First-principles data

Q: What does LAK give for HgTl₂PbBr₄ (space group C2/m)?
A: The electron effective mass is 0.36 m_e.

Q: What does r²SCAN give for TmMn₆Ga₂Sn₄ (space group P6/mmm)?
A: The formation energy is -0.23 eV/atom.

Q: What does r2SCAN+U give for Sr₃Fe₂WO₉ (space group C2/m)?
A: The volume is 12.3 Å³/atom.

Q: What does r²SCAN give for LaCo₂Ni₃ (space group Pmma)?
A: The states at the Fermi level is 0.62 per eV per atom.

Q: What does r²SCAN give for the (1 0 1) facet of ZnRuO₄ (space group P2/c)?
A: The surface energy is 0.67 J/m2.

Task: estimate the r2SCAN+rVV10 result for the (1 0 0) facet of CoAg₃Cu₂ (space group C2/m) (12.3 Å thick).
Answer: density of states within about 0.2 eV of the Fermi level 0.359 states/eV per atom, spin polarisation near the Fermi level -25.24 % and largest spin moment on one atom 1.929 μB

Task: estimate the r²SCAN result for the (0001) facet of BaZn₃(BO₃)₂F₂ (space group P3̄) (top layer half a plane of Ba, then F).
Answer: outer atoms move out from slab middle (Ba) -0.30 Å

Q: What does r²SCAN give for Sr₂CaAmO₆ (space group P2₁/c)?
A: The magnetic moment is 0.30 μB/atom.

Q: What does r2SCAN+rVV10 give for CH₅NaO₆P₂ (space group P2₁/c)?
A: The bulk modulus is 28 GPa.

Task: estimate the r2SCAN+rVV10 result for Tl₃Er₂SbS₆ (space group C2/m) (remark: 4f levels left out).
Answer: energy above hull 11 meV/atom, density 6.90 g/cm³ and formation energy with spin-orbit coupling -1.253 eV/atom

Task: estimate the r2SCAN+rVV10 result for La₄Se₅S (space group Immm).
Answer: energy above hull 116 meV/atom, cohesive energy 5.62 eV/atom and density 5.24 g/cm³

Task: estimate the GGA-PBEsol result for MgZnHg₄Se₄Te₂ (space group Cm) (under 4 GPa) (remark: without LO-TO splitting).
Answer: highest zone-center phonon 303 cm-1

Task: estimate the r²SCAN result for Zr₂BiP (space group P6₃/mmc).
Answer: bulk modulus 113 GPa

Q: What does r2SCAN+rVV10 give for PtGeF₆ (space group C2/m)?
A: The volume is 12.7 Å³/atom.

Q: What does derived from HSE06, and from the study of self-trapping (r2SCAN+rVV10, with the carrier's self-interaction removed), with any spin-orbit correction give for Li₃Mg₂SbO₆ (space group C2/m)?
A: The calculated band gap, with any spin-orbit shift, less the depth of the self-trapped hole's level is 3.39 eV.

Task: estimate the r2SCAN with the gap of HSE06, with independent particles result for In₃AlSe₄ (space group P3m1).
Answer: film's extinction coefficient k at 248 nm 1.99 and film's refractive index n at 248 nm 2.83